| Crystal | Symmetry | Theory | Highest mode slope [cm-1/GPa] | Highest mode Gruneisen parameter | Least Gruneisen parameter of modes from 50 cm-1 | Bulk modulus [GPa] |
|---|---|---|---|---|---|---|
| Ga3O3(PO4) | R3m | DFT (r2SCAN) | 4.8 | 0.72 | -5.9 | 172 |
| LaNiSn₂ | No. 63 | DFT (r2SCAN) | 5.5 | 1.91 | 1.1 | 82 |
| B2 PrHg | - | DFT (r2SCAN) | 3.9 | 3.00 | 3.0 | 60 |
| YbPdH3 | Pm-3m | DFT (r2SCAN) | 23.9 | 2.09 | 0.35 | 106 |